Calculated properties

[HSE06 + spin-orbit coupling] MgCdTe2 [P-4m2], holes: thermoelectric power (TEP) at 600 K with doping of 1e+18 per cubic centimetre = 601 μV/K, thermoelectric power (TEP) at 600 K with doping of 1e+19 per cubic centimetre = 404 μV/K, thermoelectric power (TEP) at 600 K with doping of 1e+20 per cubic centimetre = 215 μV/K, thermoelectric power (TEP) at 600 K with doping of 1e+21 per cubic centimetre = 78 μV/K